DFT results

PET-OMat-S (machine-learned potential) run on NaVO2 in C2/m finished: unit cell volume (Z = 2) = 88.60 Å³
DFT (PBEsol) run on orthorhombic GeHfMo in Pnma finished: conventional cell volume = 201.0 Å³, number of atoms in the cell = 12
hybrid DFT (HSE06) run on NaLaNiCuAs2 in P-6m2 finished: cell volume V (12 atoms) = 245.0 Å³, volume per atom = 20.42 Å³
r2SCAN+rVV10 run on monoclinic S2Se3Te3Ti4 in Pm finished: cell volume = 284.9 Å³, number of formula units Z = 1, volume per atom = 23.74 Å³
PET-OMat-S (machine-learned potential) run on ScGa3Al2N6 in Cm finished: conventional cell volume (Z = 2) = 284.0 Å³
PBE+D4 run on cubic SrH2 (strontium hydride) in Fm-3m finished: cell volume V = 195.4 Å³, number of atoms in the cell = 12
r2SCAN+D4 run on rhombohedral BrCdF in R-3m finished: unit cell volume (hexagonal axes, Z = 6) = 378.2 Å³
revPBE run on PbFe12O19 in P63/mmc finished: unit cell volume (64 atoms) = 709.8 Å³
r2SCAN+D3(BJ) run on triclinic C16H11ITe in P1 finished: cell volume V = 348.4 Å³, number of formula units Z = 1
DFT (r2SCAN) run on Pd2Cl5F3 in Cm finished: unit-cell volume (20 atoms) = 385.9 Å³, volume per atom = 19.29 Å³
r2SCAN+rVV10 run on SnAs2Te4 in R-3m finished: conventional cell volume (hexagonal axes, 21 atoms) = 610.9 Å³
DFT (r2SCAN) run on MgTl3 in Pm-3m finished: cell volume V (Z = 1) = 108.4 Å³, volume per atom = 27.11 Å³